Simulation summary

With hybrid DFT (HSE06), we obtain for caesium hexafluorophosphate (R3̄m, #166) a computed min. direct gap of 10.02 eV and a computed band-gap energy (incl. SOC) of 9.89 eV.
Calculations on SnKS₃ (P1̄, #2) with hybrid DFT (HSE06) yield a computed min. direct gap of 2.47 eV.
Calculations on tin oxalate (C2/c, #15) with GW (G₀W₀@r²SCAN) yield a computed min. direct gap of 5.28 eV, a quasiparticle weight at the valence band maximum of 0.80, a quasi-particle pole strength at the conduction band bottom of 0.80, a computed band-gap energy (incl. SOC) of 5.25 eV and a computed spin-orbit-corrected direct band-gap energy of 5.27 eV.
Calculations on Cs2Li2RhO4 (Immm) with hybrid DFT (HSE06) yield a computed min. direct gap of 1.87 eV.
Calculations on TaSe2 (C2/m) with hybrid DFT (HSE06) yield a computed min. direct gap of 0.83 eV, a computed band-gap energy (incl. SOC) of 0.59 eV and a computed spin-orbit-corrected direct band-gap energy of 0.84 eV. As measured, TaSe2 (2H, P63/mmc) has a band gap of 0 eV (a metal, no gap).
Calculations on Fe₂Rb₃I₈ (P1, #1) with hybrid DFT (HSE06) yield a computed min. direct gap of 1.39 eV and a computed band-gap energy (incl. SOC) of 1.36 eV.
Calculations on RbFr₄Br₅ (Immm, #71) with hybrid DFT (HSE06) yield a computed min. direct gap of 5.06 eV, a computed band-gap energy (incl. SOC) of 4.79 eV and a computed spin-orbit-corrected direct band-gap energy of 4.88 eV.
Calculations on Na₂CoCO₇S (P2₁, #4) with hybrid DFT (HSE06) yield a computed min. direct gap of 4.59 eV.